DFT results

[r2SCAN+rVV10, harmonic] As1 Cd4 I2 P1 (I-42m): ratio of the frequencies just above and just below the lowest phonon gap in r2SCAN (1 for a gapless spectrum) = 1.07, r2SCAN-calculated energy of zero-point motion = 22.2 meV atom⁻¹, r2SCAN phonon entropy Sph(298 K) = 372.8 J/(mol K)
[DFT-r2SCAN] Ag1 S6 Ta3 (P6_3/mcm): energy above the ground-state hull = 8 meV atom⁻¹, cohesion energy = 5.53 eV/atom, D(EF) = 0.46 per eV per atom, γ_band = 10.8 mJ/(mol K²), mass per unit volume = 7.06 g/cm^3, E_form (SOC) = -1.085 eV/atom
[DFT-r2SCAN] Ge2 Mg2 N3 P1 (C2): mean linear expansion coefficient α at room temperature = 4.667 10⁻⁶/K, Gruneisen gamma at room temperature = 0.761, constant-pressure heat capacity at room temperature = 150.16 J/(mol K), standard entropy at 298.15 K = 139.52 J/(mol K)
[DFT-r2SCAN] Ga1 Pt5 Sc6 (P2/m): energy above the ground-state hull = 24 meV atom⁻¹, cohesion energy = 5.82 eV/atom, D(EF) = 0.55 per eV per atom, γ_band = 15.6 mJ/(mol K²), mass per unit volume = 10.15 g/cm^3, E_form (SOC) = -1.183 eV/atom